When α-Al₄SiC₄ is calculated with derived from HSE06, and from the study of doping limits (r2SCAN, against HSE06's band edges), the doping-limit window width is -0.09 eV.